First-principles data

At the DFT (r2SCAN) level, V₆MoFe (Cmmm, No. 65) shows a conventional cell volume (16 atoms) of 210.1 Å³.
According to DFT-PBEsol, Rh3Si2 (P-3m1) has a unit cell volume of 68.31 Å³ and a number of formula units Z of 1.
According to DFT (r2SCAN), Fe₂SiS₄ (Fd-3m, No. 227) has a conventional cell volume (Z = 8) of 976.1 Å³.
According to hybrid DFT (HSE06), Ba₄Ta₂O₉ (P-62m, No. 189) has a unit cell volume of 779.4 Å³ and a number of formula units Z of 3.
At the r2SCAN+rVV10 level, CH14CoN11O7 (I41md) shows a volume of the unit cell of 1145 Å³, a number of atoms in the cell of 136 and a volume per atom of 8.420 Å³.
According to DFT (r2SCAN), Zn₈Be₂₄PdTe₃₁ (R3m, No. 160) has a cell volume (hexagonal axes) of 4560 Å³, a number of atoms in the cell of 192 and a volume per atom of 23.75 Å³.
According to PET-OMat-S (machine-learned potential), LaNdB₈C₄ (I4/mmm, No. 139) (remark: not the ground state) has a unit cell volume (Z = 2) of 262.4 Å³ and a volume per atom of 9.372 Å³.
At the DFT-PBEsol level, Sc₂InGaSe₆ (P-6m2, No. 187) shows a conventional cell volume of 252.1 Å³ and a number of atoms in the cell of 10.
At the DFT-PBEsol level, In₃TlSb₂Bi₂ (Cm, No. 8) shows a volume of the unit cell of 589.1 Å³, a number of formula units Z of 2 and a volume per atom of 36.82 Å³.
According to PET-MAD-S 1.6+D3(BJ) (machine-learned potential), PN₂F₅ (P1, No. 1) has a cell volume (8 atoms) of 122.6 Å³ and a volume per atom of 15.33 Å³.
According to r2SCAN+rVV10, Er₃CuSiS₇ (P6₃, No. 173) has a cell volume (24 atoms) of 464.4 Å³ and a volume per atom of 19.35 Å³.
According to DFT (r2SCAN), CaInSe2 (P4/mmm) has a conventional cell volume of 103.6 Å³ and a number of formula units Z of 1.